Computed values

According to DFT-r2SCAN, CuF5Zn (C2/c) has an effective hole mass m_h parallel to [10−1] of 0.96 m_0, a hole mass along the b-axis of 4.4 m_0 and an effective hole mass m_h parallel to [101] of 12 m_0.
At the DFT-r2SCAN level, Al3B4LuO12 (R32) shows a hole effective mass in the ab plane of 24 m_0.
At the DFT-r2SCAN level, Al4O11Y4 (Pm) shows an effective hole mass along a direction tilted 19° from the normal to the b–c plane of 0.72 m_0, a hole effective mass at 19° from the c axis of 1.1 m_0 and a hole mass along the b-axis of 3.3 m_0.
According to r2SCAN+rVV10, Sr3CaS4 (Cmmm) has a hole eff. mass (c direction) of 0.89 m_0, an a-axis hole effective mass of 0.91 m_0 and a hole mass along the b-axis of 0.92 m_0.
According to r2SCAN+rVV10, KDy2Cl7 (P21/c) has an effective hole mass along a direction tilted 2° from the normal to the b–c plane of 3.5 m_0, a hole effective mass at 2° from the c axis of 5.9 m_0 and a hole mass along the b-axis of 25 m_0.
At the DFT-r2SCAN level, F2Mg2O3Se (Pnma) shows an a-axis hole effective mass of 3.5 m_0, a hole eff. mass (c direction) of 4.5 m_0 and a hole mass along the b-axis of 19 m_0.
At the DFT-r2SCAN level, Na4AgTeO6 (C2/c) shows a valence-band hole effective mass at an angle of 12° to the reciprocal axis c* of 3.2 m_0 and a hole effective mass m_h* at 12° from [100] of 23 m_0.
At the r2SCAN+rVV10 level, C3H7N2NaO5 (P212121) shows a hole mass along the b-axis of 2.4 m_0 and an a-axis hole effective mass of 2.6 m_0.
At the DFT-r2SCAN level, CdF6Se (R-3) shows a hole effective mass in the ab plane of 2.2 m_0 and a hole eff. mass (c direction) of 1.6 m_0.
At the r2SCAN+rVV10 level, beta-selenium(IV) oxide (Pmc21) shows a hole eff. mass (c direction) of 2.0 m_0, an a-axis hole effective mass of 2.8 m_0 and a hole mass along the b-axis of 4.9 m_0.
At the DFT-r2SCAN level, CaAg2Se2 (P-3m1) shows a hole effective mass in the ab plane of 1.1 m_0 and a hole eff. mass (c direction) of 0.48 m_0.
According to r2SCAN+rVV10, Cl6Cs3InRb2 (C2/m) has a hole mass along the b-axis of 2.3 m_0 and a hole eff. mass (c direction) of 3.9 m_0.